DFT results

Compound & Symmetry & Theory & Result \\
\hline
ZnAg$_{3}$ & Pm$\bar{3}$m & DFT (PBEsol) & unit cell volume (4 atoms) 63.99 Å³ \\
Cs2RuF6 & P-3m1 & DFT (r2SCAN) & unit cell volume 167.5 Å³; number of formula units Z 1; volume per atom 18.61 Å³ \\
KVMoO6 & Pnma & DFT (r2SCAN) & unit cell volume 513.7 Å³; number of formula units Z 4; volume per atom 14.27 Å³ \\
silicon(IV) oxide & C2 & DFT (r2SCAN) & unit cell volume (Z = 8) 343.7 Å³ \\